{"compound": "NaUO3", "space_group": "Pnma", "method": "r2SCAN+U", "sizes of spin moments (with spin-orbit coupling, U) [μB]": 0.86}